Calculated properties

- KNaFeBr4 (P21): r2SCAN+U+rVV10 computed min. direct gap 2.96 eV
- TiPdNiGa (F-43m), (110) surface, 6.4 Å film: vdW-DF-cx WF 4.35 eV
- tetragonal LaRhGe2Si (I4mm): DFT (r2SCAN) compression modulus 110 GPa
- trigonal CaBPO5 (calcium borophosphate) (P3_121): DFT (r2SCAN) shear modulus of elasticity 59.8 GPa, Young's modulus (Y) 151 GPa, Poisson's ratio σ 0.26, D_calc 3.16 g/cm^3, bulk modulus 107 GPa, elastic anisotropy index Aᵁ 0.33 [measured: density 3.106 g/cm³ (hexagonal)]
- MnCuZn2 (P4/mmm): DFT (r2SCAN) average QTAIM atomic volume of Mn 13.2 Å³, average QTAIM atomic volume of Cu 12.8 Å³, average QTAIM atomic volume of Zn 13.8 Å³
- orthorhombic MnInTiS3 (Cmcm): hybrid DFT (HSE06) computed min. direct gap 0.77 eV
- monoclinic Ca4BiI5 (C2/m): DD-RSH-CAM with spin-orbit coupling computed band gap Eg 2.38 eV
- orthorhombic TcOF3 (P2_12_12_1): DFT (r2SCAN) largest sphere-integrated spin magnetic moment 1.00 μ_B, ΔE (lowest non-altermagnetic order minus lowest altermagnetic order) -122 meV per magnetic atom
- orthorhombic CaCo2GeN (Cmcm): DFT (r2SCAN) Co 3d PDOS per atom integrated over occupied states 7.8, occupied Co 3d band centre relative to EF -2.34 eV, Ge 4s PDOS per atom integrated over occupied states 1.5, occupied Ge 4s band centre relative to EF -9.49 eV, Ge 4p PDOS per atom integrated over occupied states 3.3, occupied Ge 4p band centre relative to EF -3.54 eV
- monoclinic Cs2WBr4Cl2 (C2/m): r2SCAN+U+rVV10 shifted to the HSE06 gap computed absorption onset energy minus bandgap 0.32 eV, photon energy at which the direct absorption coefficient reaches 10 μm⁻¹ 3.27 eV, optical absorption coefficient for vertical transitions at a wavelength of 589 nm 0.25 per μm, ideal PCE at 0.5 μm absorber thickness (direct transitions only) 17.8 %
- rhombohedral LaCuO2(01-12) covered by stannite-type Cu2CdGeTe4(001): r2SCAN+rVV10 work of separation W_sep 0.67 J m-2, minimum atom–atom distance between film and substrate 1.97 angstrom, interfacial dipole 1.13 eV
- rhombohedral LaAuNiZn (R3m): r2SCAN+SOC computed band gap Eg 0.00 eV
- rhombohedral AuIrSe2 (R-3m): DFT (r2SCAN) mean net atomic charge of Au from Bader analysis 0.03 e, mean net atomic charge of Ir from Bader analysis 0.29 e, mean net atomic charge of Se from Bader analysis -0.16 e
- triclinic C7H12ClNO3S (P-1): r2SCAN+rVV10 shifted to the HSE06 gap photon energy at which the direct absorption coefficient reaches 1 μm⁻¹ 4.28 eV, computed absorption onset energy minus bandgap 0.07 eV, photon energy at which the direct absorption coefficient reaches 10 μm⁻¹ 4.28 eV, optical absorption coefficient for vertical transitions at a wavelength of 589 nm 0.00 per μm, ideal PCE at 0.5 μm absorber thickness (direct transitions only) 0.0 %
- tetragonal LaZrIr (P4/nmm): DFT (r2SCAN) NN Zr–Ir separation 2.71 angstrom, NN La–Ir separation 2.84 angstrom
- LiBa4Nb3O12 (Im-3m): G0W0+BSE Eb (lowest direct exciton) 0.925 eV, optical gap (lowest bright exciton) 3.604 eV, strong-absorption edge at α = 10 × 10⁴ cm⁻¹ 3.474 eV, optical reflectance for 589 nm light 14.56 %, index of refraction at 589 nm 2.234